First-principles data

HSE06 run on Pb₂NiPaS₅ (space group Cmc2₁, #36) finished: largest sphere-integrated Ni moment magnitude = 0.92 μB
HSE06 run on inverse spinel nickel ferrite (space group Imma, #74) finished: largest sphere-integrated Fe moment magnitude = 4.01 μB, largest sphere-integrated Ni moment magnitude = 1.67 μB; vs measured: NiFe2O4 (inverse spinel, Fd-3m): ordered moment = 4.73 μB (for Fe, octahedral B site, neutron diffraction), ordered moment = 2.22 μB (for Ni, octahedral B site, neutron diffraction)
HSE06 run on CsAgCoCl₄ (space group P2₁/m, #11) finished: largest sphere-integrated Co moment magnitude = 2.57 μB
HSE06 run on GaMo₄Te₄Se₄ (space group F4̄3m, #216) finished: largest sphere-integrated Mo moment magnitude = 0.21 μB
HSE06 run on In2UBr6 (space group P21/c) finished: largest sphere-integrated U moment magnitude = 1.94 μB
HSE06 run on BaZnMnF₆ (space group P312, #149) finished: largest sphere-integrated Mn moment magnitude = 4.27 μB
HSE06 run on C8H16CuN4O2 (space group P-1) finished: largest sphere-integrated Cu moment magnitude = 0.69 μB
HSE06 run on K3Cr(AsO4)2 (space group P-3m1) finished: largest sphere-integrated Cr moment magnitude = 2.48 μB
HSE06 run on BiNb₂O₆ (space group C2/m, #12) finished: largest sphere-integrated Nb moment magnitude = 0.20 μB
HSE06 run on RbMgZrSe₃ (space group P2₁/m, #11) finished: largest sphere-integrated Zr moment magnitude = 0.52 μB
HSE06 run on Al₂TiBr₈ (space group Pnnm, #58) finished: largest sphere-integrated Ti moment magnitude = 1.62 μB
HSE06 run on In₂CrTiF₈ (space group P1̄, #2) finished: largest sphere-integrated Cr moment magnitude = 2.43 μB, largest sphere-integrated Ti moment magnitude = 0.70 μB
HSE06 run on Sr₃LaMn₂W₂O₁₂ (space group P2₁, #4) finished: largest sphere-integrated Mn moment magnitude = 4.18 μB, largest sphere-integrated W moment magnitude = 0.37 μB
HSE06 run on Rb₃NaCr₂Br₉ (space group P3̄m1, #164) finished: largest sphere-integrated Cr moment magnitude = 3.26 μB
HSE06 run on MgFe4(PO4)4 (space group Pm) finished: largest sphere-integrated Fe moment magnitude = 4.03 μB, largest sphere-integrated O moment magnitude = 0.11 μB